First-principles data

ScMoO2 (space group C2/c) was studied in G0W0 from HSE06, where its splitting of the conduction edge between the spins by G0W0 from HSE06 equals 0.00 eV and its splitting of the valence edge between the spins by G0W0 from HSE06 equals 0.00 eV.

Within G0W0 from HSE06, strontium ferrate(IV) (space group Pm3̄m) (start: HSE06) is found to have a splitting of the conduction edge between the spins by G0W0 from HSE06 of 0.72 eV and a splitting of the valence edge between the spins by G0W0 from HSE06 of 0.47 eV.